Computed values

[DFT (r2SCAN)] amorphous Ti–Ca–W (70 at.% Ti, 24 at.% Ca and 6 at.% W) (remark: a learned potential made the glass; the alloy has partly unmixed; this method failed its lab check): total thermal conductivity at 600 K = 7.56 W m-1 K-1